DFT results

monoclinic Mo4 O15 Y2 in P2₁/c, no. 14 by r²SCAN shifted to the HSE06 gap → long-wavelength refractive index 1.97, optical permittivity ε_opt 3.88, n(589 nm) 2.02, static electronic birefringence 0.062, Δn(589 nm) 0.065, Vd 27
AgRhSe2 in P63/mmc by r²SCAN shifted to the HSE06 gap → long-wavelength refractive index 3.45, optical permittivity ε_opt 11.9, n(589 nm) 4.30, static electronic birefringence 0.053, Δn(589 nm) 0.943, optical absorption edge at 1 μm⁻¹ (direct transitions only) 1.55 eV
triclinic Ag1 Br1 F3 in P1, no. 1 by r²SCAN+rVV10 shifted to the HSE06 gap → long-wavelength refractive index 2.34, optical permittivity ε_opt 5.48, static electronic birefringence 1.344, Δn(589 nm) 0.944, optical absorption edge at 1 μm⁻¹ (direct transitions only) 1.82 eV
cubic Ba1 Bi1 O6 Sr1 Y1 in F-43m, no. 216 by r²SCAN shifted to the HSE06 gap → long-wavelength refractive index 1.97, optical permittivity ε_opt 3.90, n(589 nm) 2.02, Vd 30, optical absorption edge at 1 μm⁻¹ (direct transitions only) 4.59 eV, calculated E_onset − Eg 0.62 eV
triclinic C₁₃H₁₁NNiO₆ in P-1, no. 2 by r²SCAN+rVV10 shifted to the HSE06 gap → long-wavelength refractive index 1.77, optical permittivity ε_opt 3.13, n(589 nm) 1.81, static electronic birefringence 0.250, Δn(589 nm) 0.277, Vd 26
rhombohedral N2 Sc1 Y1 in R-3m, no. 166 by r²SCAN shifted to the HSE06 gap → long-wavelength refractive index 2.93, optical permittivity ε_opt 8.58, n(589 nm) 3.37, static electronic birefringence 0.020, Δn(589 nm) 0.026, optical absorption edge at 1 μm⁻¹ (direct transitions only) 1.71 eV
monoclinic rubidium tellurite (Rb₂TeO₃) in C2/m, no. 12 by r²SCAN shifted to the HSE06 gap → long-wavelength refractive index 1.70, optical permittivity ε_opt 2.87, n(589 nm) 1.73, static electronic birefringence 0.082, Δn(589 nm) 0.094, Vd 29
ZnN2F2 in P-3m1 by r²SCAN+rVV10 shifted to the HSE06 gap → long-wavelength refractive index 1.46, optical permittivity ε_opt 2.14, n(589 nm) 1.47, static electronic birefringence 0.106, Δn(589 nm) 0.110, Vd 86
orthorhombic Bi3 S6 Sb1 in Cmc2₁, no. 36 by r²SCAN+rVV10 shifted to the HSE06 gap → long-wavelength refractive index 3.40, optical permittivity ε_opt 11.6, n(589 nm) 4.47, static electronic birefringence 0.303, Δn(589 nm) 0.859, optical absorption edge at 1 μm⁻¹ (direct transitions only) 1.92 eV
triclinic K2 Te3 V1 in P-1, no. 2 by r²SCAN+rVV10 shifted to the HSE06 gap → long-wavelength refractive index 2.56, optical permittivity ε_opt 6.56, n(589 nm) 2.91, static electronic birefringence 0.435, Δn(589 nm) 0.890, optical absorption edge at 1 μm⁻¹ (direct transitions only) 1.40 eV
RbSrAsCl6 in P312 by r²SCAN+rVV10 shifted to the HSE06 gap → long-wavelength refractive index 1.81, optical permittivity ε_opt 3.28, n(589 nm) 1.87, static electronic birefringence 0.017, Δn(589 nm) 0.020, Vd 19
TlRhMo2O8 in P-3m1 by r²SCAN shifted to the HSE06 gap → long-wavelength refractive index 2.12, optical permittivity ε_opt 4.51, n(589 nm) 2.21, static electronic birefringence 0.088, Δn(589 nm) 0.133, Vd 16
rhombohedral Br6 Cs2 Mg1 Mn1 in R-3m, no. 166 by r²SCAN+U+rVV10 shifted to the HSE06 gap → long-wavelength refractive index 1.83, optical permittivity ε_opt 3.35, n(589 nm) 1.87, static electronic birefringence 0.006, Δn(589 nm) 0.006, Vd 32
rock salt thulium nitride by r²SCAN shifted to the HSE06 gap (remark: 4f levels left out) → long-wavelength refractive index 2.88, optical permittivity ε_opt 8.28, n(589 nm) 3.09, optical absorption edge at 1 μm⁻¹ (direct transitions only) 1.56 eV, calculated E_onset − Eg 0.56 eV, optical absorption edge at 10 μm⁻¹ (direct transitions only) 1.69 eV
CdBeO2 in I-42d by r²SCAN shifted to the HSE06 gap → long-wavelength refractive index 1.99, optical permittivity ε_opt 3.95, n(589 nm) 2.05, static electronic birefringence 0.031, Δn(589 nm) 0.028, Vd 17
scheelite-type calcium selenate by r²SCAN shifted to the HSE06 gap → long-wavelength refractive index 1.77, optical permittivity ε_opt 3.15, n(589 nm) 1.80, static electronic birefringence 0.036, Δn(589 nm) 0.038, Vd 56
SrCa2PN in P4/mmm by r²SCAN shifted to the HSE06 gap → long-wavelength refractive index 2.64, optical permittivity ε_opt 6.97, n(589 nm) 2.95, static electronic birefringence 0.141, Δn(589 nm) 0.069, optical absorption edge at 1 μm⁻¹ (direct transitions only) 1.27 eV
orthorhombic Cd1 O9 P2 V2 in Pnma, no. 62 by r²SCAN+U shifted to the HSE06 gap → long-wavelength refractive index 1.85, optical permittivity ε_opt 3.43, n(589 nm) 1.92, static electronic birefringence 0.095, Δn(589 nm) 0.132, optical absorption edge at 1 μm⁻¹ (direct transitions only) 2.74 eV
monoclinic Cl1 F4 Li1 Pu1 in C2/m, no. 12 by r²SCAN shifted to the HSE06 gap → long-wavelength refractive index 1.68, optical permittivity ε_opt 2.81, n(589 nm) 1.73, static electronic birefringence 0.197, Δn(589 nm) 0.260, Vd 12
monoclinic Ba1 Cu1 Sc1 Se3 in P2₁/m, no. 11 by r²SCAN+rVV10 shifted to the HSE06 gap → long-wavelength refractive index 2.65, optical permittivity ε_opt 7.03, n(589 nm) 2.98, static electronic birefringence 0.169, Δn(589 nm) 0.335, optical absorption edge at 1 μm⁻¹ (direct transitions only) 2.09 eV
SrCa2MnBr8 in P2/m by r²SCAN+U+rVV10 shifted to the HSE06 gap → long-wavelength refractive index 1.80, optical permittivity ε_opt 3.25, n(589 nm) 1.84, static electronic birefringence 0.020, Δn(589 nm) 0.021, Vd 33
Co3(PO4)2·8H2O in C2/m by r²SCAN+U+rVV10 shifted to the HSE06 gap → long-wavelength refractive index 1.63, optical permittivity ε_opt 2.65, n(589 nm) 1.64, static electronic birefringence 0.033, Δn(589 nm) 0.034, Vd 66; vs lab value: refractive index 1.631 (at 589 nm, greatest principal value)
monoclinic Ag1 Au3 I8 Rb2 in C2/c, no. 15 by r²SCAN+rVV10 shifted to the HSE06 gap → long-wavelength refractive index 2.70, optical permittivity ε_opt 7.29, n(589 nm) 2.07, static electronic birefringence 0.482, Δn(589 nm) 0.442, optical absorption edge at 1 μm⁻¹ (direct transitions only) 1.15 eV
rhombohedral dysprosium oxyfluoride by r²SCAN shifted to the HSE06 gap → long-wavelength refractive index 1.78, optical permittivity ε_opt 3.16, n(589 nm) 1.80, static electronic birefringence 0.025, Δn(589 nm) 0.027, Vd 62
monoclinic ordered Mg₀.₅Zn₀.₅F₂ in C2/m, no. 12 by r²SCAN+rVV10 shifted to the HSE06 gap → long-wavelength refractive index 1.43, optical permittivity ε_opt 2.03, n(589 nm) 1.43, static electronic birefringence 0.039, Δn(589 nm) 0.040, Vd 100; vs lab value: Mg0.5Zn0.5F2 (phase not stated): refractive index 1.4 (at 589 nm, middle principal value)
Cs2TlPaF8 in I-4m2 by r²SCAN shifted to the HSE06 gap → long-wavelength refractive index 1.59, optical permittivity ε_opt 2.54, n(589 nm) 1.61, static electronic birefringence 0.005, Δn(589 nm) 0.006, Vd 44
monoclinic Bi4 La2 O9 in C2, no. 5 by r²SCAN shifted to the HSE06 gap → long-wavelength refractive index 2.32, optical permittivity ε_opt 5.37, n(589 nm) 2.44, static electronic birefringence 0.066, Δn(589 nm) 0.103, optical absorption edge at 1 μm⁻¹ (direct transitions only) 2.95 eV
monoclinic Al2 Ba3 Se6 in C2/c, no. 15 by r²SCAN+rVV10 shifted to the HSE06 gap → long-wavelength refractive index 2.26, optical permittivity ε_opt 5.12, n(589 nm) 2.37, static electronic birefringence 0.060, Δn(589 nm) 0.069, Vd 16
monoclinic Na3 O6 Os1 Sr2 in C2/m, no. 12 by r²SCAN shifted to the HSE06 gap → long-wavelength refractive index 1.92, optical permittivity ε_opt 3.67, n(589 nm) 1.98, static electronic birefringence 0.043, Δn(589 nm) 0.039, Vd 16
orthorhombic Np1 O8 Pd1 Sc2 in Cmmm, no. 65 by r²SCAN shifted to the HSE06 gap → long-wavelength refractive index 2.40, optical permittivity ε_opt 5.78, n(589 nm) 2.55, static electronic birefringence 0.341, Δn(589 nm) 0.404, optical absorption edge at 1 μm⁻¹ (direct transitions only) 2.72 eV
triclinic C₁₀H₁₂I₂N₂ in P-1, no. 2 by r²SCAN+rVV10 shifted to the HSE06 gap → long-wavelength refractive index 1.91, optical permittivity ε_opt 3.64, n(589 nm) 1.98, static electronic birefringence 0.311, Δn(589 nm) 0.368, Vd 16
triclinic Cs₂(C₆HO₄Cl₂)₂(C₆H₂O₄Cl₂)·6H₂O in P-1, no. 2 by r²SCAN+rVV10 shifted to the HSE06 gap → long-wavelength refractive index 1.96, optical permittivity ε_opt 3.85, n(589 nm) 2.53, static electronic birefringence 0.241, Δn(589 nm) 0.904, optical absorption edge at 1 μm⁻¹ (direct transitions only) 2.04 eV